## CaRh4Bi12 (Im-3)
r2SCAN+rVV10 results
unscreened free-electron (Drude) plasma energy: 2.32 eV
energy of the lowest plasmon mode: 14.56 eV
−ε_1/ε_2 at 633 nm: 0.03
solar-weighted absorptance of an optically thick sample: 39 %
fraction of daylight transmitted by a 10-nm-thick film: 15 %
⟨ε_2^inter⟩ (800–2500 nm): 40

## manganese tungsten silicide Mn2WSi (Fm-3m)
r2SCAN meta-GGA results
unscreened free-electron (Drude) plasma energy: 2.50 eV
energy of the lowest plasmon mode: 23.46 eV
interband absorption onset energy: 0.50 eV
solar-weighted absorptance of an optically thick sample: 43 %
fraction of daylight transmitted by a 10-nm-thick film: 7 %
⟨ε_2^inter⟩ (800–2500 nm): 3.9

## DyAgPb intermetallic (P63mc)
r2SCAN meta-GGA results
unscreened free-electron (Drude) plasma energy: 1.91 eV
unscreened plasma energy (minimum over polarisation directions): 1.36 eV
energy of the lowest plasmon mode: 12.75 eV
solar-weighted absorptance of an optically thick sample: 48 %
fraction of daylight transmitted by a 10-nm-thick film: 18 %
hyperbolic bandwidth: 0.00 eV

## HfTiIr2 intermetallic (Cmcm)
r2SCAN meta-GGA results
unscreened free-electron (Drude) plasma energy: 4.37 eV
unscreened plasma energy (minimum over polarisation directions): 3.83 eV
energy of the lowest plasmon mode: 14.48 eV
solar-weighted absorptance of an optically thick sample: 43 %
fraction of daylight transmitted by a 10-nm-thick film: 21 %
hyperbolic bandwidth: 0.00 eV

## γ-Al12Mg17
r2SCAN meta-GGA results
unscreened free-electron (Drude) plasma energy: 4.52 eV
energy of the lowest plasmon mode: 13.12 eV
−ε_1/ε_2 at 633 nm: 1.4
solar-weighted absorptance of an optically thick sample: 17 %
fraction of daylight transmitted by a 10-nm-thick film: 12 %
⟨ε_2^inter⟩ (800–2500 nm): 95

## V3Te4 (C2/m)
r2SCAN meta-GGA results
unscreened free-electron (Drude) plasma energy: 1.71 eV
unscreened plasma energy (minimum over polarisation directions): 1.39 eV
energy of the lowest plasmon mode: 17.97 eV
solar-weighted absorptance of an optically thick sample: 64 %
fraction of daylight transmitted by a 10-nm-thick film: 42 %
hyperbolic bandwidth: 0.00 eV

## WPd2Au (R-3m)
r2SCAN meta-GGA results
unscreened free-electron (Drude) plasma energy: 6.59 eV
unscreened plasma energy (minimum over polarisation directions): 4.63 eV
energy of the lowest plasmon mode: 23.20 eV
−ε_1/ε_2 at 633 nm: 0.38
solar-weighted absorptance of an optically thick sample: 32 %
fraction of daylight transmitted by a 10-nm-thick film: 21 %

## Y5Pd4Ga intermetallic (P4/mmm)
r2SCAN meta-GGA results
unscreened free-electron (Drude) plasma energy: 4.83 eV
unscreened plasma energy (minimum over polarisation directions): 3.97 eV
energy of the lowest plasmon mode: 11.27 eV
−ε_1/ε_2 at 633 nm: 0.40
solar-weighted absorptance of an optically thick sample: 41 %
fraction of daylight transmitted by a 10-nm-thick film: 39 %

## Y2MgAu3 intermetallic (P-3m1)
r2SCAN meta-GGA results
unscreened free-electron (Drude) plasma energy: 4.20 eV
energy of the lowest plasmon mode: 11.95 eV
−ε_1/ε_2 at 633 nm: 1.0
solar-weighted absorptance of an optically thick sample: 32 %
fraction of daylight transmitted by a 10-nm-thick film: 49 %
hyperbolic bandwidth: 0.00 eV

## Y6TeSe2S3 (C2/m)
r2SCAN meta-GGA results
unscreened free-electron (Drude) plasma energy: 3.22 eV
unscreened plasma energy (minimum over polarisation directions): 1.94 eV
energy of the lowest plasmon mode: 17.08 eV
−ε_1/ε_2 at 633 nm: 0.63
solar-weighted absorptance of an optically thick sample: 43 %
fraction of daylight transmitted by a 10-nm-thick film: 51 %

## LiSr4Ag3 intermetallic (Pmm2)
r2SCAN meta-GGA results
unscreened free-electron (Drude) plasma energy: 3.54 eV
unscreened plasma energy (minimum over polarisation directions): 2.87 eV
energy of the lowest plasmon mode: 4.30 eV
width of the transparent region above the plasmon frequency: 0.00 eV
−ε_1/ε_2 at 633 nm: 1.5
solar-weighted absorptance of an optically thick sample: 29 %

## Y4Pd12Ga intermetallic (Im-3m)
r2SCAN meta-GGA results
unscreened free-electron (Drude) plasma energy: 3.25 eV
energy of the lowest plasmon mode: 10.11 eV
solar-weighted absorptance of an optically thick sample: 45 %
fraction of daylight transmitted by a 10-nm-thick film: 17 %
⟨ε_2^inter⟩ (800–2500 nm): 26

## Nb14WAu intermetallic (Cmmm)
r2SCAN meta-GGA results
unscreened free-electron (Drude) plasma energy: 5.28 eV
unscreened plasma energy (minimum over polarisation directions): 4.70 eV
energy of the lowest plasmon mode: 11.87 eV
−ε_1/ε_2 at 633 nm: 0.37
solar-weighted absorptance of an optically thick sample: 31 %
fraction of daylight transmitted by a 10-nm-thick film: 19 %

## copper manganese sulfide Cu3MnS4 (I-42m)
r2SCAN meta-GGA results
unscreened free-electron (Drude) plasma energy: 4.00 eV
unscreened plasma energy (minimum over polarisation directions): 3.91 eV
energy of the lowest plasmon mode: 1.76 eV
width of the transparent region above the plasmon frequency: 0.33 eV
solar-weighted absorptance of an optically thick sample: 49 %
fraction of daylight transmitted by a 10-nm-thick film: 70 %

## HfRh5Zn2 (I4/mmm)
r2SCAN meta-GGA results
unscreened free-electron (Drude) plasma energy: 4.05 eV
unscreened plasma energy (minimum over polarisation directions): 3.59 eV
energy of the lowest plasmon mode: 20.85 eV
−ε_1/ε_2 at 633 nm: 0.09
solar-weighted absorptance of an optically thick sample: 36 %
fraction of daylight transmitted by a 10-nm-thick film: 14 %

## PaAs2 (P4/nmm)
r2SCAN meta-GGA results
unscreened free-electron (Drude) plasma energy: 3.77 eV
unscreened plasma energy (minimum over polarisation directions): 1.43 eV
energy of the lowest plasmon mode: 17.84 eV
solar-weighted absorptance of an optically thick sample: 47 %
fraction of daylight transmitted by a 10-nm-thick film: 15 %
hyperbolic bandwidth: 0.00 eV

## LaCuAgZn3 intermetallic (P-6m2)
r2SCAN meta-GGA results
unscreened free-electron (Drude) plasma energy: 5.10 eV
unscreened plasma energy (minimum over polarisation directions): 4.94 eV
energy of the lowest plasmon mode: 12.01 eV
−ε_1/ε_2 at 633 nm: 0.38
solar-weighted absorptance of an optically thick sample: 34 %
fraction of daylight transmitted by a 10-nm-thick film: 27 %

## SrInGa intermetallic (C2/m)
r2SCAN meta-GGA results
unscreened free-electron (Drude) plasma energy: 2.81 eV
unscreened plasma energy (minimum over polarisation directions): 2.28 eV
energy of the lowest plasmon mode: 11.61 eV
solar-weighted absorptance of an optically thick sample: 42 %
fraction of daylight transmitted by a 10-nm-thick film: 13 %
hyperbolic bandwidth: 0.00 eV

## yttrium tantalum carbide Y2Ta2C3 (C2/m)
r2SCAN meta-GGA results
unscreened free-electron (Drude) plasma energy: 3.23 eV
unscreened plasma energy (minimum over polarisation directions): 2.09 eV
energy of the lowest plasmon mode: 16.88 eV
solar-weighted absorptance of an optically thick sample: 53 %
fraction of daylight transmitted by a 10-nm-thick film: 35 %
hyperbolic bandwidth: 0.00 eV

## Ti6ZnIn intermetallic (P4/mmm)
r2SCAN meta-GGA results
unscreened free-electron (Drude) plasma energy: 2.49 eV
unscreened plasma energy (minimum over polarisation directions): 2.42 eV
energy of the lowest plasmon mode: 15.16 eV
−ε_1/ε_2 at 633 nm: 0.15
solar-weighted absorptance of an optically thick sample: 40 %
fraction of daylight transmitted by a 10-nm-thick film: 25 %

## RhPt7 intermetallic (Fm-3m)
r2SCAN meta-GGA results
unscreened free-electron (Drude) plasma energy: 7.51 eV
−ε_1/ε_2 at 633 nm: 1.0
solar-weighted absorptance of an optically thick sample: 20 %
fraction of daylight transmitted by a 10-nm-thick film: 16 %
⟨ε_2^inter⟩ (800–2500 nm): 55

## In2Ga6Al intermetallic (Cmmm)
r2SCAN meta-GGA results
unscreened free-electron (Drude) plasma energy: 7.45 eV
unscreened plasma energy (minimum over polarisation directions): 6.61 eV
energy of the lowest plasmon mode: 12.88 eV
−ε_1/ε_2 at 633 nm: 1.3
solar-weighted absorptance of an optically thick sample: 16 %
fraction of daylight transmitted by a 10-nm-thick film: 10 %

## Y2MgHf intermetallic (P4/mmm)
r2SCAN meta-GGA results
unscreened free-electron (Drude) plasma energy: 2.16 eV
unscreened plasma energy (minimum over polarisation directions): 1.69 eV
energy of the lowest plasmon mode: 12.60 eV
−ε_1/ε_2 at 633 nm: 0.13
solar-weighted absorptance of an optically thick sample: 40 %
fraction of daylight transmitted by a 10-nm-thick film: 26 %

## Pt15ZnSn4 intermetallic (P4/mmm)
r2SCAN meta-GGA results
unscreened free-electron (Drude) plasma energy: 2.04 eV
unscreened plasma energy (minimum over polarisation directions): 1.34 eV
energy of the lowest plasmon mode: 22.42 eV
solar-weighted absorptance of an optically thick sample: 40 %
fraction of daylight transmitted by a 10-nm-thick film: 10 %
hyperbolic bandwidth: 0.00 eV